DFT results

tetragonal Ga2PAs (space group No. 115), on the lattice of In2PAs | r2SCAN meta-GGA | calculated energy gap 0.00 eV; vs observed: unstrained GaP0.5As0.5 (alloy, F-43m): band gap 2.05 eV
Cu2ZnTeO6 (space group C2/c) | r²SCAN+U | calculated energy gap 2.02 eV
(HBr)2(HI) (space group Cmc21) | HSE06 hybrid DFT | calculated energy gap 4.62 eV
trigonal KNaCu2Te2 (potassium sodium copper telluride) (space group No. 164), (11-20)-oriented surface, 11.0 Å film | DFT-LDA | calculated energy gap 1.15 eV
tetragonal MgHgTe2 (magnesium mercury telluride) (space group No. 115) | SOGGA | calculated energy gap 0.62 eV
rock-salt ThN (space group Fm-3m) | HSE06 hybrid DFT | calculated energy gap 0.00 eV
tetragonal Ag3Br4 (silver bromide) (space group No. 141) | HSE06 hybrid DFT | calculated energy gap 0.00 eV
monoclinic intermetallic Ni2Pd6Pt (space group No. 12) | HSE06 hybrid DFT | calculated energy gap 0.00 eV
triclinic strontium metasilicate (SrSiO3) (space group No. 2) | HSE06 hybrid DFT | calculated energy gap 6.39 eV
delta-WN (space group P-6m2), +2% biaxial strain in the (10-10) plane, other dimensions held | DFT (PBEsol) | calculated energy gap 0.00 eV
hexagonal intermetallic Mg2RuSn (space group No. 194), on the lattice of Mg2RuGa | rSCAN | calculated energy gap 0.00 eV
monoclinic Ba2CaNbO6 (barium calcium niobium oxide) (space group No. 12) | r2SCAN meta-GGA | calculated energy gap 0.00 eV
Sr2IrZn (space group Amm2) | HSE06 hybrid DFT | calculated energy gap 0.00 eV
zinc-blende InAs (space group F-43m) | HSE06+D3 | calculated energy gap 0.60 eV; vs observed: band gap 0.35 eV (bulk)
monoclinic Y3AmS6 (yttrium americium sulfide) (space group No. 11) | r2SCAN meta-GGA | calculated energy gap 0.07 eV
orthorhombic C6H7ClO3 (space group No. 62) | HSE06 hybrid DFT | calculated energy gap 4.03 eV
monoclinic Mg10Ni5Sc4O21 (magnesium nickel scandium oxide) (space group No. 12) | HSE06 hybrid DFT | calculated energy gap 5.10 eV
tetragonal CaLaTeSe (space group No. 123), 1 + 1 superlattice | HSE12 | calculated energy gap 0.00 eV
monoclinic PdCrF5 (palladium chromium fluoride) (space group No. 15) | r²SCAN+U | calculated energy gap 1.32 eV
trigonal RaCd2P2 (radium cadmium phosphide) (space group No. 164) | DFT (PBEsol) | calculated energy gap 0.56 eV
monoclinic C14H17BrN2 (space group No. 4) | HSE06 hybrid DFT | calculated energy gap 4.75 eV
orthorhombic PbHf3O8 (lead hafnium oxide) (space group No. 71) | G0W0 with spin-orbit coupling | calculated energy gap 3.46 eV
rhombohedral thallium hexafluoroantimonate (TlSbF6) (space group No. 166), +4.5% shear strain between [1-100] and [11-20] | HSE06 hybrid DFT | calculated energy gap 5.52 eV
triclinic Hf2Sn4Ta2O13 (hafnium tin tantalum oxide) (space group No. 1) | HSE06 hybrid DFT | calculated energy gap 2.23 eV
monoclinic La2RuGe2 (lanthanum ruthenium germanide) (space group No. 12) | HSE06 hybrid DFT | calculated energy gap 0.00 eV
cubic intermetallic LiZrIrPb (space group No. 216) | PBEsol+SOC | calculated energy gap 1.21 eV
orthorhombic KGaSnSe4 (potassium gallium tin selenide) (space group No. 23) | revPBE | calculated energy gap 1.90 eV; vs observed: KGaSnSe4 (β, monoclinic): band gap 1.73 eV (composition K0.996Ga1.038Sn0.963Se4)
tetragonal AgCu2AlSe4 (silver copper aluminum selenide) (space group No. 121) | HSE06 hybrid DFT | calculated energy gap 0.00 eV
trigonal CaGeSeO6 (space group No. 149), (11-20)-oriented surface, 4.9 Å film | rVV10 | calculated energy gap 2.67 eV
rhombohedral Ga3B2NAs4 (space group No. 160) | HSE03 | calculated energy gap 0.00 eV
BaGa2HfCl8 (space group P2/m) | HSE06 hybrid DFT | calculated energy gap 3.44 eV
monoclinic CoFI (space group No. 11) | PBEsol+DMFT | calculated energy gap 4.22 eV